Calculated properties

r²SCAN gives CrN (#139) a maximum on-site magnetic moment of 2.53 Bohr magnetons, a volume magnetization μ$_{0M}$ of 0.35 T, a magnitude of the spin polarization at the Fermi level of 100 % and a lowest energy among non-FM spin configurations, referenced to FM of -128 meV per magnetic atom. As measured, CrN (NaCl type) has an ordered moment of 2.4 μB (for Cr, low temperature, neutron diffraction).